Computed values

## tetragonal Sr-Pt-Ag-Al compound Sr<sub>2</sub>Pt<sub>3</sub>AgAl<sub>4</sub> (space group P-4m2)
DFT-r2SCAN results
energy above the hull (EAH): 42 meV/atom
atomization energy per atom: 4.66 eV atom⁻¹
N(E<sub>F</sub>): 0.52 per eV per atom
band-structure Sommerfeld coefficient γ<sub>band</sub>: 12.2 mJ/(mol K²)
crystal density: 8.03 g/cc
E<sub>form</sub> (SOC): -0.859 eV atom⁻¹

## tetragonal Co-Pd-Ga compound CoPdGa<sub>2</sub> (space group P4/mmm)
DFT-r2SCAN results
energy above the hull (EAH): 47 meV/atom
atomization energy per atom: 4.00 eV atom⁻¹
N(E<sub>F</sub>): 0.31 per eV per atom
band-structure Sommerfeld coefficient γ<sub>band</sub>: 2.92 mJ/(mol K²)
crystal density: 9.65 g/cc

## CaYGa4 (space group P6/mmm)
DFT-r2SCAN results
energy above the hull (EAH): 8 meV/atom
atomization energy per atom: 3.61 eV atom⁻¹
N(E<sub>F</sub>): 0.24 per eV per atom
band-structure Sommerfeld coefficient γ<sub>band</sub>: 3.42 mJ/(mol K²)
crystal density: 5.16 g/cc

## Co4Zn (space group I4/m), at 8 GPa
PBEsol+DMFT results
electronic heat capacity coefficient: 54.80 mJ/(mol K²)

## rhombohedral Zn-Sn-Bi compound ZnSn<sub>2</sub>Bi (space group R3m)
r2SCAN+rVV10 results
energy above the hull (EAH): 144 meV/atom
atomization energy per atom: 2.65 eV atom⁻¹
N(E<sub>F</sub>): 0.37 per eV per atom
band-structure Sommerfeld coefficient γ<sub>band</sub>: 3.52 mJ/(mol K²)
crystal density: 7.98 g/cc
E<sub>form</sub> (SOC): 0.143 eV atom⁻¹

## zircon-type ScAsO<sub>4</sub> (space group I4<sub>1</sub>/amd)
DFT-r2SCAN results
entropy of lattice vibrations at 50 K: 3.6 J/(mol K)
entropy of lattice vibrations at 100 K: 21.0 J/(mol K)
entropy of lattice vibrations at 200 K: 64.8 J/(mol K)
entropy of lattice vibrations at 298 K: 103.2 J/(mol K)
entropy of lattice vibrations at 600 K: 189.0 J/(mol K)
entropy of lattice vibrations at 1000 K: 260.4 J/(mol K)

## B2 PdAl (space group Pm-3m)
DFT-r2SCAN results
energy above the hull (EAH): 35 meV/atom
atomization energy per atom: 4.74 eV atom⁻¹
N(E<sub>F</sub>): 0.30 per eV per atom
band-structure Sommerfeld coefficient γ<sub>band</sub>: 1.40 mJ/(mol K²)
crystal density: 7.80 g/cc
measured: density 7.812 g/cm³ (cubic, phase stable above 1128 K, X-ray)

## monoclinic barium indium bromide (Ba<sub>5</sub>InBr<sub>5</sub>) (space group C2/m)
r2SCAN+rVV10 results
energy above the hull (EAH): 74 meV/atom
atomization energy per atom: 3.72 eV atom⁻¹
N(E<sub>F</sub>): 0.21 per eV per atom
band-structure Sommerfeld coefficient γ<sub>band</sub>: 5.4 mJ/(mol K²)
crystal density: 4.31 g/cc